1. ZrSnS3Se [Pmn2_1, no. 31]: PET-OMat-S+D3(BJ) (machine-learned potential) unit-cell volume 278.6 Å³, number of formula units Z 2
2. In5Al2N3P4 [R3m]: PBEsol unit-cell volume (hexagonal axes, 42 atoms) 817.7 Å³